- BiSc(BO3)2 (R-3): r2SCAN meta-GGA hole effective mass in the ab plane 1.8 m0, hole effective mass along the c axis 3.5 m0
- PbYF5 (C2/c): r2SCAN meta-GGA effective mass of holes in a direction inclined at 18° to [10−1] 2.4 m0, mh* along b 5.8 m0, effective mass of holes in a direction inclined at 2° to [101] 6.4 m0
- CuScOTe (P4/nmm, No. 129): r2SCAN meta-GGA hole effective mass in the ab plane 0.34 m0, hole effective mass along the c axis 2.2 m0
- Fe3O2F4 (C2/m): r2SCAN+U hole effective mass along the c axis 7.5 m0
- HgPdF4 (P2_1/c, No. 14): r2SCAN meta-GGA effective mass of holes in a direction inclined at 5° to [10−1] 2.3 m0, mh* along b 4.1 m0, effective mass of holes in a direction inclined at 4° to [101] 4.1 m0
- AsPO5 (C2/c, No. 15): r2SCAN meta-GGA effective mass of holes in a direction inclined at 9° to [101] 2.2 m0, effective mass of holes in a direction inclined at 8° to [10−1] 5.0 m0, mh* along b 7.2 m0
- Zr2N2Se (Immm, No. 71): r2SCAN meta-GGA mh* along b 0.48 m0, mh* along a 0.66 m0, hole effective mass along the c axis 1.7 m0
- Am(IO3)3 (P2_1/c, No. 14): r2SCAN meta-GGA mh* along b 35 m0, effective mass of holes at 3° to the c-axis 37 m0
- Gd2Mo3O12 (Pba2): r2SCAN meta-GGA mh* along b 38 m0
- PbTi(BO3)2 (R-3, No. 148): r2SCAN meta-GGA hole effective mass in the ab plane 2.8 m0, hole effective mass along the c axis 2.7 m0
- CuVO3F (P-1): r2SCAN meta-GGA effective mass of holes in a direction inclined at 14° to [110] 2.1 m0, effective mass of holes in a direction inclined at 8° to [10−1] 12 m0, effective mass of holes in a direction inclined at 9° to [1−11] 19 m0
- Hf2ON2 (P1, No. 1): r2SCAN meta-GGA effective mass of holes in a direction inclined at 14° to [011] 1.3 m0, effective mass of holes in a direction inclined at 14° to [110] 3.2 m0, effective mass of holes in a direction inclined at 5° to [101] 7.4 m0
- Nd2(SO4)3 (C2/c): r2SCAN meta-GGA effective mass of holes along c* 5.2 m0, mh* along a 11 m0, mh* along b 29 m0
- suolunite (Ca2Si2O5(OH)2·H2O): r2SCAN meta-GGA hole effective mass along the c axis 5.2 m0, mh* along a 5.5 m0, mh* along b 9.3 m0
- Li2SrHfCl8 (P-1): r2SCAN+rVV10 mh* (8° from b) 1.5 m0, hole mass 9° off the bc-plane normal 6.3 m0, hole effective mass at 3° from the c* axis 29 m0
- C9H9N3O2 (P-1, No. 2): r2SCAN+rVV10 effective mass of holes in a direction inclined at 7° to [110] 8.5 m0, effective mass of holes in a direction inclined at 11° to [1−10] 11 m0
- BPSe4 (I222, No. 23): r2SCAN+rVV10 mh* along a 0.86 m0, hole effective mass along the c axis 1.6 m0, mh* along b 1.9 m0
- RbLiNbBr6 (P-31c, No. 163): r2SCAN+rVV10 hole effective mass in the ab plane 11 m0, hole effective mass along the c axis 17 m0
- LiAgSnCl6 (P-31c, No. 163): r2SCAN meta-GGA hole effective mass in the ab plane 1.6 m0, hole effective mass along the c axis 1.1 m0
- Bi2CuSbS5 (Cmc2_1, No. 36): r2SCAN meta-GGA mh* along a 0.66 m0, hole effective mass along the c axis 1.4 m0
- Sr2CuF6 (Cmce, No. 64): r2SCAN meta-GGA hole effective mass along the c axis 48 m0
- C12H11ClO (Cc): r2SCAN+rVV10 effective mass of holes at 2° to the c-axis 1.5 m0, mh* along b 7.7 m0, hole mass 2° off the bc-plane normal 25 m0
- LiSm2FeO6 (R-3, No. 148): r2SCAN+U hole effective mass in the ab plane 3.3 m0, hole effective mass along the c axis 0.78 m0
- Ba3Sc2MoO9 (P-3m1, No. 164): r2SCAN meta-GGA hole effective mass in the ab plane 1.9 m0, hole effective mass along the c axis 5.1 m0
- Hg(AsF6)Br (P1, No. 1): r2SCAN+rVV10 mh* along a 2.4 m0, effective mass of holes at 2° to the ac-plane normal 40 m0
- Ga2UCl6 (P2_1/c, No. 14): r2SCAN+U hole mass 6° off the bc-plane normal 6.9 m0, effective mass of holes at 6° to the c-axis 31 m0, mh* along b 37 m0
- K2Ca2(CO3)3 (R3, No. 146): r2SCAN meta-GGA hole effective mass in the ab plane 23 m0, hole effective mass along the c axis 16 m0
- KCoAu3(CN)6 (P312, No. 149): r2SCAN meta-GGA hole effective mass in the ab plane 6.1 m0, hole effective mass along the c axis 2.1 m0
- C13H14CuN4O2S (P-1, No. 2): r2SCAN+rVV10 effective mass of holes at 19° to the c-axis 1.6 m0, mh* (22° from b) 4.5 m0
- KTlCO3 (C2/c): r2SCAN meta-GGA mh* along b 3.6 m0, mh at 5° to [100] 6.7 m0
- RbK3Ag2As2 (Pm, No. 6): r2SCAN+rVV10 effective mass of holes in a direction inclined at 7° to [101] 2.7 m0, mh* along b 2.9 m0, effective mass of holes in a direction inclined at 8° to [10−1] 6.5 m0
- CsSO3F (P2_1/c, No. 14): r2SCAN meta-GGA effective mass of holes at 5° to the c-axis 23 m0